| compound | symmetry | theory | result |
|---|---|---|---|
| Bi4Se4IBr2Cl | #8 | r2SCAN+D3(BJ) | unit cell volume 788.6 Å³; number of atoms in the cell 24 |
| CoTcCl6 | #12 | r2SCAN+U+rVV10 | unit cell volume (16 atoms) 385.8 Å³ |
| Na6ZnSn2 | #12 | PBE | unit cell volume (Z = 2) 515.6 Å³; volume per atom 28.64 Å³ |
| AgBS2 | #4 | r2SCAN | unit cell volume 153.2 Å³; number of formula units Z 2 |
| TaSi4N7 | F-43m | r2SCAN | unit cell volume 543.4 Å³; number of formula units Z 4 |
| C16H11IO | #1 | HSE06+D3 | unit cell volume (29 atoms) 327.1 Å³ |
| KBe2(BO3)F2 | R-3c | r2SCAN | unit cell volume (hexagonal axes) 628.6 Å³; number of atoms in the cell 54 |
| wurtzite cadmium(II) sulfide | - | PBEsol | unit cell volume 98.45 Å³; number of atoms in the cell 4 |
| SrGe2VO6 | #15 | r2SCAN+U | unit cell volume 512.4 Å³; number of atoms in the cell 40 |
| Sr5Pt2Cu2Sb4Cl2 | #166 | r2SCAN+rVV10 | unit cell volume (hexagonal axes, 45 atoms) 1199 Å³ |
| CsI | Fm-3m | PBEsol | unit cell volume 447.0 Å³; number of atoms in the cell 8 |
| BiTaS4 | Cmmm | PBE | unit cell volume (Z = 2) 299.5 Å³ |
| Co3Ga2 | P4/mmm | MACE-MPA-0 (machine-learned potential) | unit cell volume 118.3 Å³; number of formula units Z 2 |
| PbSi8C | #160 | PET-OMat-S (machine-learned potential) | unit cell volume (hexagonal axes) 597.2 Å³; number of formula units Z 3 |
| BiSnF5 | #4 | r2SCAN+rVV10 | unit cell volume (14 atoms) 230.0 Å³; volume per atom 16.43 Å³ |
| Mo3Pt | P2/m | HSE06 | unit cell volume 61.18 Å³; number of formula units Z 1 |
| NaTaB4 | #191 | r2SCAN | unit cell volume 61.44 Å³; number of formula units Z 1 |
| CeCd2I8 | #12 | r2SCAN+rVV10 | unit cell volume (22 atoms) 921.6 Å³ |
| Pt8In | #139 | r2SCAN | unit cell volume 282.0 Å³; number of formula units Z 2 |
| xenon | #225 | PET-OMat-S+D3(BJ) (machine-learned potential) | unit cell volume (4 atoms) 251.2 Å³ |
| TiSiSb | #129 | r2SCAN | unit cell volume 107.6 Å³; number of atoms in the cell 6 |
| Ca2Ni4Ge3P | #99 | r2SCAN | unit cell volume 157.9 Å³; number of atoms in the cell 10 |
| InGa4AsSb4 | #44 | r2SCAN | unit cell volume 574.3 Å³; number of formula units Z 2 |
| GePdO2 | P4/mmm | MACE-MPA-0 (machine-learned potential) | unit cell volume (Z = 1) 49.57 Å³ |